Calculated properties

Crystal, Symmetry, System, Method, Remark, RPBE energy of N2 fragments coadsorbed on neighboring sites [eV]
Zr2InN, P63/mmc, (10-10) surface, RPBE, "on (10−10), next to In and Zr", -0.47